[PBEsol+DMFT] orthorhombic Ni5Zn (Cmmm, #65): Sommerfeld coefficient γ = 67.32 mJ/(mol K²)
[PBEsol+DMFT] trigonal CoIr (P-3m1, #164): Sommerfeld coefficient γ = 23.58 mJ/(mol K²)
[PBEsol+DMFT] cubic O3VY (Pm-3m, #221): Sommerfeld coefficient γ = 19.925 mJ/(mol K²)
[r2SCAN] tetragonal BaHg4 (I4/mmm, #139): E above hull = 0.0 meV per atom, cohesive energy of the solid = 1.22 eV per atom, N(EF) = 0.41 per eV per atom, band value of the electronic specific heat coefficient = 4.80 mJ/(mol K²), crystal density = 10.86 g/cm3, SOC-corrected formation energy = -0.464 eV per atom
[r2SCAN] orthorhombic Au6Mg5Pd (Immm, #71): E above hull = 26 meV per atom, cohesive energy of the solid = 3.33 eV per atom, N(EF) = 0.29 per eV per atom, band value of the electronic specific heat coefficient = 8.3 mJ/(mol K²), crystal density = 11.39 g/cm3, SOC-corrected formation energy = -0.565 eV per atom
[r2SCAN] YSc2MgRh4 (R-3m): E above hull = 27 meV per atom, cohesive energy of the solid = 5.35 eV per atom, N(EF) = 0.30 per eV per atom, band value of the electronic specific heat coefficient = 5.60 mJ/(mol K²), crystal density = 7.54 g/cm3
[r2SCAN] monoclinic KNaO3Rh (C2/m, #12): E above hull = 20 meV per atom, cohesive energy of the solid = 3.98 eV per atom, N(EF) = 0.06 per eV per atom, band value of the electronic specific heat coefficient = 0.78 mJ/(mol K²), crystal density = 4.72 g/cm3
[r2SCAN+rVV10] monoclinic ordered Zr0.5Ti0.5Te2 (P2/m, #10): E above hull = 15 meV per atom, cohesive energy of the solid = 4.41 eV per atom, N(EF) = 0.33 per eV per atom, band value of the electronic specific heat coefficient = 2.34 mJ/(mol K²), crystal density = 6.18 g/cm3, SOC-corrected formation energy = -0.925 eV per atom
[PBEsol+DMFT] RhNiCu2 (R-3m): Sommerfeld coefficient γ = 22.304 mJ/(mol K²)
[PBEsol+DMFT] rhombohedral Ag2InLa4Rh (R-3m, #166), +1% equibiaxial strain in (0001): Sommerfeld coefficient γ = 11.416 mJ/(mol K²)
[r2SCAN] monoclinic Rh2Zr (C2/m, #12): E above hull = 49 meV per atom, cohesive energy of the solid = 6.30 eV per atom, N(EF) = 0.74 per eV per atom, band value of the electronic specific heat coefficient = 5.25 mJ/(mol K²), crystal density = 10.25 g/cm3
[r2SCAN] Be2C (Fm-3m): phonon contribution to the entropy (T = 50 K) = 0.0 J/(mol K), phonon contribution to the entropy (T = 100 K) = 0.9 J/(mol K), phonon contribution to the entropy (T = 200 K) = 7.5 J/(mol K), phonon contribution to the entropy (T = 298 K) = 18.9 J/(mol K), phonon contribution to the entropy (T = 600 K) = 54.6 J/(mol K), phonon contribution to the entropy (T = 1000 K) = 88.5 J/(mol K) [experiment: standard entropy 3.9 cal/(mol K) (298 K)]
[r2SCAN+U] trigonal Co2F6Sr (P-31m, #162): heat capacity at 50 K and constant volume = 43.2 J/(mol K), heat capacity at 100 K and constant volume = 101.7 J/(mol K), heat capacity at 200 K and constant volume = 170.1 J/(mol K), heat capacity at 298 K and constant volume = 196.2 J/(mol K), heat capacity at 600 K and constant volume = 216.9 J/(mol K), heat capacity at 1000 K and constant volume = 221.4 J/(mol K)
[PBEsol+DMFT] tetragonal Al2FeIr2PtTi2 (P-4m2, #115): Sommerfeld coefficient γ = 10.648 mJ/(mol K²)
[r2SCAN] rhombohedral Au3In2Li3 (R3m, #160): E above hull = 11 meV per atom, cohesive energy of the solid = 2.96 eV per atom, N(EF) = 0.27 per eV per atom, band value of the electronic specific heat coefficient = 5.04 mJ/(mol K²), crystal density = 10.04 g/cm3, SOC-corrected formation energy = -0.492 eV per atom
[r2SCAN] rhombohedral MgTiF6 (magnesium fluorotitanate) (R-3, #148): heat capacity at 50 K and constant volume = 27.2 J/(mol K), heat capacity at 100 K and constant volume = 73.6 J/(mol K), heat capacity at 200 K and constant volume = 132.0 J/(mol K), heat capacity at 298 K and constant volume = 160.0 J/(mol K), heat capacity at 600 K and constant volume = 188.0 J/(mol K), heat capacity at 1000 K and constant volume = 195.2 J/(mol K)
[PBEsol+DMFT] tetragonal Co2B (dicobalt boride) (I4/mcm, #140): Sommerfeld coefficient γ = 32.91 mJ/(mol K²) [experiment: Sommerfeld coefficient 13.401 mJ/(mol K²)]
[r2SCAN] tetragonal AlGa5In (P4/mmm, #123): E above hull = 104 meV per atom, cohesive energy of the solid = 2.78 eV per atom, N(EF) = 0.34 per eV per atom, band value of the electronic specific heat coefficient = 5.53 mJ/(mol K²), crystal density = 5.95 g/cm3
[r2SCAN] cubic In5O12Y3 (Ia-3d, #230): phonon contribution to the entropy (T = 50 K) = 34 J/(mol K), phonon contribution to the entropy (T = 100 K) = 126 J/(mol K), phonon contribution to the entropy (T = 200 K) = 306 J/(mol K), phonon contribution to the entropy (T = 298 K) = 454 J/(mol K), phonon contribution to the entropy (T = 600 K) = 762 J/(mol K), phonon contribution to the entropy (T = 1000 K) = 1008 J/(mol K)
[r2SCAN] tetragonal La4Pd15Sc (P4/mmm, #123): E above hull = 6 meV per atom, cohesive energy of the solid = 4.89 eV per atom, N(EF) = 0.25 per eV per atom, band value of the electronic specific heat coefficient = 11.8 mJ/(mol K²), crystal density = 10.15 g/cm3
[r2SCAN] tetragonal CaPd8Pt4 (I4/mmm, #139): E above hull = 48 meV per atom, cohesive energy of the solid = 4.65 eV per atom, N(EF) = 1.11 per eV per atom, band value of the electronic specific heat coefficient = 33.9 mJ/(mol K²), crystal density = 12.89 g/cm3, SOC-corrected formation energy = -0.218 eV per atom
[r2SCAN] cubic CSc6Sn2 (Fm-3m, #225): lowest optical-branch frequency at the BZ center (negative for an imaginary mode) = 106.7 1/cm, average linear thermal expansion coefficient at 300 K = 10.16 ppm/K, Grüneisen parameter at 300 K = 1.318, constant-pressure heat capacity at 300 K = 212.49 J/(mol K), S at 298.15 K = 275.31 J/(mol K)
[r2SCAN] HoIr (Pm-3m): E above hull = 0.0 meV per atom, N(EF) = 0.27 per eV per atom, band value of the electronic specific heat coefficient = 1.26 mJ/(mol K²), crystal density = 15.27 g/cm3, μ_net without 4f moments = 0.00 μB per formula unit, SOC-corrected formation energy = -0.984 eV per atom [experiment: formation enthalpy -161 kJ/mol (298 K, high temperature calorimetry)]
[r2SCAN+rVV10] rhombohedral ordered In0.2Ga0.8Sb (R3m, #160): phonon contribution to the entropy (T = 50 K) = 13.6 J/(mol K), phonon contribution to the entropy (T = 100 K) = 32.4 J/(mol K), phonon contribution to the entropy (T = 200 K) = 60.6 J/(mol K), phonon contribution to the entropy (T = 298 K) = 79.2 J/(mol K), phonon contribution to the entropy (T = 600 K) = 113.2 J/(mol K), phonon contribution to the entropy (T = 1000 K) = 138.4 J/(mol K)